First-principles data

| compound | symmetry | case | method | electronic specific heat coefficient [mJ/(mol K²)] |
|---|---|---|---|---|
| Ti2Cu3Al | No. 65 | (100) face, 4.1 Å thin film | PBEsol+DMFT | 41.322 |